DFT results

Formula & Space group & Method & Remark & p-type pinning energy E$_{pin}$(p) − E$_{VBM}$ [eV] & n-type doping limit below the CBM [eV] \\
\hline
NaLi$_2$CuBr$_4$ & I$\bar{4}$2m, #121 & r2SCAN+rVV10 with HSE06 band edges & only lower bounds & -0.05 & 2.64 \\
MgCd7O8 & P3m1 & r2SCAN with HSE06 band edges & - & 0.47 & -2.05 \\